First-principles data

W₃TiC₄ [Amm2] by r²SCAN → density of states within about 0.2 eV of the Fermi energy 0.554 states/eV per atom
SrYFe₂O₅ [P4/mmm] by GGA-PBEsol → density of states within about 0.2 eV of the Fermi energy 0.417 states/eV per atom, spin polarisation of the electronic states near the Fermi level -36.39 %, maximum spin magnetic moment on a single atom 2.735 Bohr magnetons
W8NbMo [P-1], -4.5% biaxial strain in the (001) plane by HSE12s+SOC → density of states within about 0.2 eV of the Fermi energy 0.341 states/eV per atom, total energy per atom referenced to zero strain 123.2 meV atom⁻¹, mean in-plane stress σ∥ (positive = tensile) -28.36 GPa
TiNb₂Si₂ [P4/mbm] by WC → density of states within about 0.2 eV of the Fermi energy 0.291 states/eV per atom